DFT results

compound & symmetry & theory & result \\
\hline
CdKAs & #129 & r2SCAN+rVV10 & F_vib(50 K) 20 meV per atom; F_vib(100 K) 14 meV per atom; F_vib(200 K) -13 meV per atom; F_vib(298 K) -51 meV per atom; F_vib(600 K) -213 meV per atom; F_vib(1000 K) -487 meV per atom \\
RhY2Si2 & #12 & r2SCAN & F_vib(50 K) 37 meV per atom; F_vib(100 K) 34 meV per atom; F_vib(200 K) 19 meV per atom; F_vib(298 K) -7 meV per atom; F_vib(600 K) -128 meV per atom; F_vib(1000 K) -347 meV per atom \\
FeB-type CuLa & - & r2SCAN & F_vib(50 K) 17 meV per atom; F_vib(100 K) 9 meV per atom; F_vib(200 K) -21 meV per atom; F_vib(298 K) -63 meV per atom; F_vib(600 K) -237 meV per atom; F_vib(1000 K) -528 meV per atom \\
CuSbO3F & P-1 & r2SCAN & F_vib(50 K) 66 meV per atom; F_vib(100 K) 64 meV per atom; F_vib(200 K) 54 meV per atom; F_vib(298 K) 37 meV per atom; F_vib(600 K) -52 meV per atom; F_vib(1000 K) -225 meV per atom \\
InCuLa2S5 & #36 & r2SCAN & F_vib(50 K) 32 meV per atom; F_vib(100 K) 28 meV per atom; F_vib(200 K) 9 meV per atom; F_vib(298 K) -20 meV per atom; F_vib(600 K) -153 meV per atom; F_vib(1000 K) -388 meV per atom \\
CrKCs2F6 & #225 & r2SCAN+U & F_vib(50 K) 40 meV per atom; F_vib(100 K) 35 meV per atom; F_vib(200 K) 17 meV per atom; F_vib(298 K) -12 meV per atom; F_vib(600 K) -140 meV per atom; F_vib(1000 K) -369 meV per atom \\
CeNaSe2 & #166 & r2SCAN+rVV10 & F_vib(50 K) 22 meV per atom; F_vib(100 K) 17 meV per atom; F_vib(200 K) -7 meV per atom; F_vib(298 K) -42 meV per atom; F_vib(600 K) -195 meV per atom; F_vib(1000 K) -459 meV per atom \\
manganoblödite (Na2Mn(SO4)2·4H2O) & - & r2SCAN+U & F_vib(50 K) 156 meV per atom; F_vib(100 K) 155 meV per atom; F_vib(200 K) 147 meV per atom; F_vib(298 K) 133 meV per atom; F_vib(600 K) 65 meV per atom; F_vib(1000 K) -70 meV per atom \\
InZnAgF6 & #163 & r2SCAN & F_vib(50 K) 43 meV per atom; F_vib(100 K) 39 meV per atom; F_vib(200 K) 23 meV per atom; F_vib(298 K) -4 meV per atom; F_vib(600 K) -124 meV per atom; F_vib(1000 K) -341 meV per atom \\
EuBi2O4I & P4/mmm & r2SCAN & F_vib(50 K) 44 meV per atom; F_vib(100 K) 40 meV per atom; F_vib(200 K) 23 meV per atom; F_vib(298 K) -4 meV per atom; F_vib(600 K) -125 meV per atom; F_vib(1000 K) -343 meV per atom \\
MnAg3F8 & #148 & r2SCAN+U & F_vib(50 K) 43 meV per atom; F_vib(100 K) 39 meV per atom; F_vib(200 K) 21 meV per atom; F_vib(298 K) -7 meV per atom; F_vib(600 K) -131 meV per atom; F_vib(1000 K) -353 meV per atom \\
MgCaP2O7 & #2 & r2SCAN & F_vib(50 K) 92 meV per atom; F_vib(100 K) 91 meV per atom; F_vib(200 K) 84 meV per atom; F_vib(298 K) 71 meV per atom; F_vib(600 K) 0.0 meV per atom; F_vib(1000 K) -146 meV per atom \\
Ca2ZnN2 & I4/mmm & r2SCAN & F_vib(50 K) 54 meV per atom; F_vib(100 K) 53 meV per atom; F_vib(200 K) 42 meV per atom; F_vib(298 K) 23 meV per atom; F_vib(600 K) -76 meV per atom; F_vib(1000 K) -263 meV per atom \\
Mg4CuO5 & #12 & r2SCAN & F_vib(50 K) 70 meV per atom; F_vib(100 K) 69 meV per atom; F_vib(200 K) 64 meV per atom; F_vib(298 K) 51 meV per atom; F_vib(600 K) -22 meV per atom; F_vib(1000 K) -176 meV per atom \\
NiMgSrH4 & #198 & r2SCAN & F_vib(50 K) 116 meV per atom; F_vib(100 K) 114 meV per atom; F_vib(200 K) 106 meV per atom; F_vib(298 K) 92 meV per atom; F_vib(600 K) 20 meV per atom; F_vib(1000 K) -122 meV per atom \\
Ag2CdSiTe2Se2 & Fmm2 & r2SCAN+rVV10 & F_vib(50 K) 23 meV per atom; F_vib(100 K) 15 meV per atom; F_vib(200 K) -14 meV per atom; F_vib(298 K) -54 meV per atom; F_vib(600 K) -220 meV per atom; F_vib(1000 K) -500 meV per atom \\
MgZnO2 & R-3m & r2SCAN & F_vib(50 K) 62 meV per atom; F_vib(100 K) 61 meV per atom; F_vib(200 K) 54 meV per atom; F_vib(298 K) 39 meV per atom; F_vib(600 K) -45 meV per atom; F_vib(1000 K) -211 meV per atom \\
ν-DyBO3 & - & r2SCAN & F_vib(50 K) 94 meV per atom; F_vib(100 K) 93 meV per atom; F_vib(200 K) 84 meV per atom; F_vib(298 K) 70 meV per atom; F_vib(600 K) -6 meV per atom; F_vib(1000 K) -157 meV per atom \\
Zn2Ta & #194 & r2SCAN & F_vib(50 K) 30 meV per atom; F_vib(100 K) 27 meV per atom; F_vib(200 K) 9 meV per atom; F_vib(298 K) -20 meV per atom; F_vib(600 K) -153 meV per atom; F_vib(1000 K) -388 meV per atom \\
MgMn2F6 & P42/mnm & r2SCAN+U & F_vib(50 K) 50 meV per atom; F_vib(100 K) 48 meV per atom; F_vib(200 K) 37 meV per atom; F_vib(298 K) 16 meV per atom; F_vib(600 K) -85 meV per atom; F_vib(1000 K) -278 meV per atom \\
Mn5CoO12 & #12 & r2SCAN+U+rVV10 & F_vib(50 K) 83 meV per atom; F_vib(100 K) 83 meV per atom; F_vib(200 K) 78 meV per atom; F_vib(298 K) 67 meV per atom; F_vib(600 K) 3 meV per atom; F_vib(1000 K) -136 meV per atom \\
BaF3 & #59 & r2SCAN & F_vib(50 K) 33 meV per atom; F_vib(100 K) 28 meV per atom; F_vib(200 K) 9 meV per atom; F_vib(298 K) -21 meV per atom; F_vib(600 K) -156 meV per atom; F_vib(1000 K) -394 meV per atom \\
epsilon-FeSi & P213 & r2SCAN & F_vib(50 K) 53 meV per atom; F_vib(100 K) 52 meV per atom; F_vib(200 K) 44 meV per atom; F_vib(298 K) 27 meV per atom; F_vib(600 K) -64 meV per atom; F_vib(1000 K) -243 meV per atom \\
ZnAlCr4S8 & F-43m & r2SCAN & F_vib(50 K) 46 meV per atom; F_vib(100 K) 45 meV per atom; F_vib(200 K) 33 meV per atom; F_vib(298 K) 13 meV per atom; F_vib(600 K) -90 meV per atom; F_vib(1000 K) -286 meV per atom \\
NiFe2P2O8 & #14 & r2SCAN+U & F_vib(50 K) 86 meV per atom; F_vib(100 K) 85 meV per atom; F_vib(200 K) 77 meV per atom; F_vib(298 K) 64 meV per atom; F_vib(600 K) -11 meV per atom; F_vib(1000 K) -163 meV per atom \\
RbGd2CuS4 & Cmcm & r2SCAN & F_vib(50 K) 30 meV per atom; F_vib(100 K) 26 meV per atom; F_vib(200 K) 6 meV per atom; F_vib(298 K) -25 meV per atom; F_vib(600 K) -163 meV per atom; F_vib(1000 K) -406 meV per atom \\
ZnMg2TeO6 & #146 & r2SCAN & F_vib(50 K) 73 meV per atom; F_vib(100 K) 72 meV per atom; F_vib(200 K) 65 meV per atom; F_vib(298 K) 51 meV per atom; F_vib(600 K) -25 meV per atom; F_vib(1000 K) -181 meV per atom \\
In2Ca3P4 & #58 & r2SCAN & F_vib(50 K) 35 meV per atom; F_vib(100 K) 31 meV per atom; F_vib(200 K) 14 meV per atom; F_vib(298 K) -13 meV per atom; F_vib(600 K) -140 meV per atom; F_vib(1000 K) -367 meV per atom \\
InMgYS4 & #74 & r2SCAN & F_vib(50 K) 37 meV per atom; F_vib(100 K) 34 meV per atom; F_vib(200 K) 18 meV per atom; F_vib(600 K) -131 meV per atom; F_vib(1000 K) -352 meV per atom \\
MoTl2NaF6 & #225 & r2SCAN+U & F_vib(50 K) 34 meV per atom; F_vib(100 K) 28 meV per atom; F_vib(200 K) 4 meV per atom; F_vib(298 K) -30 meV per atom; F_vib(600 K) -176 meV per atom; F_vib(1000 K) -427 meV per atom \\
Zn4Dy8Ba5O21 & #87 & r2SCAN & F_vib(50 K) 50 meV per atom; F_vib(100 K) 48 meV per atom; F_vib(200 K) 35 meV per atom; F_vib(298 K) 13 meV per atom; F_vib(600 K) -93 meV per atom; F_vib(1000 K) -291 meV per atom \\
PtSr2SbO6 & #12 & r2SCAN & F_vib(50 K) 60 meV per atom; F_vib(100 K) 58 meV per atom; F_vib(200 K) 46 meV per atom; F_vib(298 K) 27 meV per atom; F_vib(600 K) -69 meV per atom; F_vib(1000 K) -253 meV per atom \\